Calculated properties

- orthorhombic lithium magnesium nitride: the RPA on the volume (on r2SCAN's orbitals) RPA equilibrium volume 10.33 Å^3/atom
- KTaWO6 [Ima2]: DFT (r2SCAN) E(VB) − E(VB−1) 0.00 eV
- In8Ga6Sn [R-3]: DFT (r2SCAN) ε″ (interband, 3 eV) 7.5, ε″ (interband, 5 eV) 1.9
- Ni6InSi [P4/mmm]: DFT (r2SCAN) d ln M/d ln V 1.59, bulk modulus B 198 GPa
- BaHfS3 [Pnma]: DFT (r2SCAN) rms vibrational amplitude of Ba in the a direction at 298 K 0.121 angstrom, square root of the b-axis mean-square displacement of Ba at 298 K 0.111 angstrom, u_rms of Ba along c at 298 K 0.122 angstrom, rms vibrational amplitude of Hf in the a direction at 298 K 0.082 angstrom, square root of the b-axis mean-square displacement of Hf at 298 K 0.084 angstrom, u_rms of Hf along c at 298 K 0.084 angstrom
- Rb4La3UTe8 [R-3m]: r2SCAN+rVV10 hole effective mass m_h* in the (001) plane 13 m₀
- Mg13GeTe7Se7 [R3]: HSEsol heat of formation -1.08 eV per atom
- MgHfN2 [R-3m]: r2SCAN + SOC intrinsic electrical conductivity divided by the relaxation time at 900 K 0.00092 ×10¹⁸ per Ω m s
- Rb2VO2F3 [Pnma]: DFT (r2SCAN) electron effective mass along a 10 m₀, electron mass parallel to the b-axis 11 m₀
- ZrSi2(010)/hexagonal MoTe2(0001) interface: r2SCAN+rVV10 (remark: this method failed a lab check: work of separation) work of separation 1.24 J/m^2
- ordered ZnTe0.5Se0.5 [I-42d]: DFT (r2SCAN) heat of formation -0.69 eV per atom
- NbVAu [Fmm2]: DFT (r2SCAN) volume per atom 16.3 Å^3/atom